{"formula": "Y5SiS5", "sg": "C2/m", "xc": "r2SCAN", "ħω_p (intraband, unscreened) [eV]": 2.95, "lowest principal unscreened plasma frequency [eV]": 2.58, "position of the lowest plasmon resonance [eV]": 1.12, "width of the transparent region above the plasmon frequency [eV]": 0.20, "solar absorptance at zero transmittance [%]": 71, "visible light transmittance of a 10 nm film [%]": 63}
{"formula": "La3Rh3Zn", "sg": "Cmcm", "xc": "r2SCAN", "ħω_p (intraband, unscreened) [eV]": 2.52, "lowest principal unscreened plasma frequency [eV]": 1.94, "position of the lowest plasmon resonance [eV]": 11.19, "solar absorptance at zero transmittance [%]": 44, "visible light transmittance of a 10 nm film [%]": 23, "hyperbolic bandwidth [eV]": 0.00}
{"formula": "Ni6 P1 Sb2", "sg": "P-62m", "xc": "r2SCAN", "ħω_p (intraband, unscreened) [eV]": 4.09, "lowest principal unscreened plasma frequency [eV]": 4.02, "position of the lowest plasmon resonance [eV]": 18.54, "Q_LSP (−ε′/ε″) at 633 nm": 0.17, "solar absorptance at zero transmittance [%]": 41, "visible light transmittance of a 10 nm film [%]": 23}
{"formula": "Al10 Pd2 Sr1", "sg": "Cmcm", "xc": "r2SCAN", "ħω_p (intraband, unscreened) [eV]": 3.75, "lowest principal unscreened plasma frequency [eV]": 2.99, "position of the lowest plasmon resonance [eV]": 15.38, "Q_LSP (−ε′/ε″) at 633 nm": 0.48, "solar absorptance at zero transmittance [%]": 29, "visible light transmittance of a 10 nm film [%]": 14}
{"formula": "Cu1 Nb1 Pd1 Ti1", "sg": "P4mm", "xc": "r2SCAN", "ħω_p (intraband, unscreened) [eV]": 4.22, "lowest principal unscreened plasma frequency [eV]": 3.59, "position of the lowest plasmon resonance [eV]": 11.88, "Q_LSP (−ε′/ε″) at 633 nm": 0.02, "solar absorptance at zero transmittance [%]": 41, "visible light transmittance of a 10 nm film [%]": 17}
{"formula": "Ca3Mg7Ag4", "sg": "C2/m", "xc": "r2SCAN", "ħω_p (intraband, unscreened) [eV]": 4.80, "lowest principal unscreened plasma frequency [eV]": 3.96, "position of the lowest plasmon resonance [eV]": 9.86, "Q_LSP (−ε′/ε″) at 633 nm": 2.6, "solar absorptance at zero transmittance [%]": 16, "visible light transmittance of a 10 nm film [%]": 43}
{"formula": "Ag1 Sb1 Zn1", "sg": "Aem2", "xc": "r2SCAN", "ħω_p (intraband, unscreened) [eV]": 1.82, "lowest principal unscreened plasma frequency [eV]": 1.58, "position of the lowest plasmon resonance [eV]": 12.50, "solar absorptance at zero transmittance [%]": 51, "visible light transmittance of a 10 nm film [%]": 16, "hyperbolic bandwidth [eV]": 0.00}
{"formula": "Cu3SnS4", "sg": "I-42m", "xc": "r2SCAN", "ħω_p (intraband, unscreened) [eV]": 2.93, "position of the lowest plasmon resonance [eV]": 1.26, "width of the transparent region above the plasmon frequency [eV]": 0.34, "solar absorptance at zero transmittance [%]": 69, "visible light transmittance of a 10 nm film [%]": 65, "hyperbolic bandwidth [eV]": 0.00}